DFT results

[PBEsol+SOC] YTiInGa [F-43m, No. 216], on the lattice of YScInGa: density of electronic states g(E) within roughly 0.2 eV on either side of the Fermi level = 1.200 states/eV per atom, highest spin moment of any atom = 0.924 μB, magnitude of the largest atomic orbital magnetic moment = 0.050 μB